{"compound": "AlHfBa", "space_group": "Pmmm, No. 47", "method": "r2SCAN", "unit-cell volume (75 atoms) [Å³]": 2592}
{"compound": "AgNb2LiO6", "space_group": "R32, No. 155", "method": "PBEsol", "cell volume V (hexagonal axes) [Å³]": 339.8, "number of atoms in the cell": 30}
{"compound": "Cr4PdCuS8", "space_group": "F-43m, No. 216", "method": "r2SCAN", "unit cell volume [Å³]": 973.8, "number of formula units Z": 4}
{"compound": "InYBa2Se5", "space_group": "Cmc21, No. 36", "method": "PBE+D3", "cell volume V [Å³]": 1052, "number of formula units Z": 4}
{"compound": "GaMoTa2", "space_group": "Fm-3m, No. 225", "method": "PBEsol", "unit cell volume (Z = 4) [Å³]": 261.3}
{"compound": "SnSi3O8", "space_group": "P2/m, No. 10", "method": "PBEsol", "cell volume V (12 atoms) [Å³]": 106.3}
{"compound": "KAuTe2", "space_group": "P4/mbm", "method": "r2SCAN+rVV10", "cell volume V (Z = 2) [Å³]": 261.4}
{"compound": "Ta2MoPd", "space_group": "Fm-3m", "method": "r2SCAN", "unit cell volume (Z = 4) [Å³]": 265.2}
{"compound": "γ-GeTe", "space_group": "Pnma", "method": "r2SCAN+rVV10", "remark": "doubtful: a label or description may not fit the structure that was computed", "volume of the conventional unit cell (Z = 4) [Å³]": 216.2}
{"compound": "Al3La2Li", "space_group": "R-3m, No. 166", "method": "r2SCAN", "volume of the unit cell (hexagonal axes) [Å³]": 408.2, "number of atoms in the cell": 18, "volume per atom [Å³]": 22.68}
{"compound": "Ta3RuV2N6", "space_group": "P-6", "method": "HSE06", "unit cell volume (Z = 1) [Å³]": 124.5}
{"compound": "La2Ag2ZnHgGa4", "space_group": "C222", "method": "PBEsol", "volume of the conventional unit cell (20 atoms) [Å³]": 407.5, "volume per atom [Å³]": 20.38}
{"compound": "RuTaGe", "space_group": "Pnma, No. 62", "method": "PET-OMAD-S (machine-learned potential)", "volume of the unit cell (12 atoms) [Å³]": 181.0}
{"compound": "ZrTi2S2Se4", "space_group": "P3m1, No. 156", "method": "rev-vdW-DF2", "unit cell volume [Å³]": 202.8, "number of atoms in the cell": 9}
{"compound": "black orthorhombic cesium lead iodide", "method": "CHGNet 0.3.0+D3(BJ) (machine-learned potential)", "volume of the conventional unit cell (Z = 4) [Å³]": 883.7}
{"compound": "ZrSi2O6", "space_group": "C222", "method": "PBEsol", "unit-cell volume [Å³]": 308.4, "number of formula units Z": 2}
{"compound": "WTiSi2", "space_group": "Pmm2", "method": "PET-MAD-S 1.6 (machine-learned potential)", "volume of the conventional unit cell [Å³]": 57.96, "number of atoms in the cell": 4}
{"compound": "zinc-blende cadmium telluride", "space_group": "F-43m, No. 216", "method": "PBE", "volume of the conventional unit cell (8 atoms) [Å³]": 290.0}
{"compound": "CoTiSi", "space_group": "Pnma, No. 62", "method": "PBEsol", "cell volume V [Å³]": 151.6, "number of atoms in the cell": 12}
{"compound": "AlGaNi", "space_group": "F-43m, No. 216", "method": "HSE06", "cell volume V (12 atoms) [Å³]": 178.7}
{"compound": "SnInAu6", "space_group": "P4/mmm, No. 123", "method": "LDA", "conventional cell volume (8 atoms) [Å³]": 143.1}
{"compound": "body-centered cubic tantalum", "method": "PBEsol+SOC", "volume of the conventional unit cell [Å³]": 35.25, "number of atoms in the cell": 2}
{"compound": "Pd2Pt3Fe4", "space_group": "C2/m, No. 12", "method": "EAM (force field)", "unit cell volume (18 atoms) [Å³]": 236.2}
{"compound": "zinc-blende InP", "space_group": "F-43m", "method": "CHGNet 0.3.0 (machine-learned potential)", "cell volume V (Z = 4) [Å³]": 211.4}
{"compound": "AgLa3", "space_group": "Imm2, No. 44", "method": "r2SCAN", "cell volume [Å³]": 256.4, "number of formula units Z": 2, "volume per atom [Å³]": 32.05}
{"compound": "LiYCu2P2", "space_group": "P-3m1", "method": "PBEsol", "cell volume (Z = 1) [Å³]": 86.66}
{"compound": "Y8CoAgAu", "space_group": "Cm", "method": "WC", "unit cell volume (Z = 2) [Å³]": 559.3}
{"compound": "rock-salt PbTe", "space_group": "Fm-3m", "method": "PBE", "cell volume V [Å³]": 282.5, "number of atoms in the cell": 8}
{"compound": "Sc8PdZn2", "space_group": "C2/m", "method": "r2SCAN", "cell volume V (Z = 2) [Å³]": 467.5}
{"compound": "ScKSe2", "space_group": "P4/mbm, No. 127", "method": "r2SCAN", "volume of the unit cell [Å³]": 229.2, "number of formula units Z": 2, "volume per atom [Å³]": 28.65}
{"compound": "ZrTiCa2O6", "space_group": "P4/mmm, No. 123", "method": "PBEsol", "cell volume V [Å³]": 125.2, "number of formula units Z": 1}
{"compound": "HgCu2Ba2O4", "space_group": "C2/m, No. 12", "method": "r2SCAN", "unit-cell volume [Å³]": 340.2, "number of formula units Z": 2}